LiNbO3-type FeScO<sub>3</sub> in R3c by r2SCAN+U and HSE06 => largest longitudinal piezoelectric stress constant 1.35 C m⁻², maximum d<sub>33</sub> over all directions 5.2 pC/N, largest piezoelectric shear constant d 5.8 pC/N, hydrostatic d coefficient magnitude 4.9 pC/N, largest longitudinal piezoelectric voltage constant 28.1 mV m/N, largest squared thickness coupling factor 3.7 %
monoclinic K<sub>2</sub>Mn<sub>2</sub>C<sub>12</sub>O<sub>12</sub>·2H<sub>2</sub>O in P2<sub>1</sub>/c by r2SCAN+rVV10 => Mn quadrupolar coupling magnitude 32.3 MHz, highest nuclear quadrupole resonance frequency of manganese 9.27 MHz
WC-type hafnium monosulfide, +2.4% (11-20) biaxial strain by DFT-LDA => DOS within ~0.2 eV of E<sub>F</sub> 0.054 states/eV per atom
Li2CN2 in I4/mmm, V on Li's site by r2SCAN with HSE06 band edges => unpaired-spin count for q = +2 2, unpaired-spin count for q = +1 3, unpaired-spin count for q = -1 3, unpaired-spin count for q = -2 2
monoclinic C<sub>5</sub>H<sub>5</sub>NO<sub>3</sub>S in P2<sub>1</sub>/c by r2SCAN+rVV10 => S quadrupolar coupling magnitude 1.92 MHz, highest nuclear quadrupole resonance frequency of sulfur 1.09 MHz
CsCl-type thallium(I) chloride by HSE06+D3 (remark: D3 may have made this false) => high-frequency dielectric constant ε<sub>∞</sub> 4.96 [measured: electronic permittivity 5.1 (table mostly at 300 K)]
HfSn2O6 in P42/mnm by r2SCAN meta-GGA => formation energy from the elements -2.49 eV per atom
rhombohedral Sc<sub>2</sub>CBr in R-3m, spin-orbit: if heavy by r2SCAN meta-GGA => r2SCAN square-wire resistivity ρ (w = 8 nm, T = 300 K, any SOC correction included) 47.1 uOhm cm